DFT results

1. MgMn2O8 (P-3m1): rVV10 unit cell volume 151.3 Å³, number of atoms in the cell 11, volume per atom 13.76 Å³
2. Tl3SbS3 (Cm): DFT (LDA) unit cell volume 404.4 Å³, number of atoms in the cell 14
3. double perovskite La2ZnRhO6: DFT-r2SCAN unit cell volume 249.2 Å³, number of atoms in the cell 20, volume per atom 12.46 Å³
4. Ti2Rh3Ir3 (Pm): DFT-r2SCAN unit cell volume 113.3 Å³, number of atoms in the cell 8
5. ordered Hf0.5Ti0.5O2 (I-4m2): DFT-r2SCAN unit cell volume 153.2 Å³, number of atoms in the cell 12
6. CH2 (Pnma): HSE06+D3 unit cell volume (Z = 4) 87.12 Å³
7. InGa3P4 (R3m): DFT-r2SCAN unit cell volume (hexagonal axes) 518.1 Å³, number of formula units Z 3, volume per atom 21.59 Å³
8. K3TaO4 (Pmn2_1): DFT-r2SCAN unit cell volume (16 atoms) 345.6 Å³, volume per atom 21.60 Å³
9. Sc17InTe9S18 (Imm2): HSEsol unit cell volume 2207 Å³, number of formula units Z 2
10. Ti4CN3 (Cmmm): vdW-DF3-opt2 unit cell volume 153.3 Å³, number of atoms in the cell 16, volume per atom 9.584 Å³
11. TaAu2 (P6/mmm): PBEsol+SOC unit cell volume (3 atoms) 50.12 Å³, volume per atom 16.71 Å³
12. La2Rh5Zn12 (R-3m): DFT-r2SCAN unit cell volume (hexagonal axes) 928.0 Å³, number of atoms in the cell 57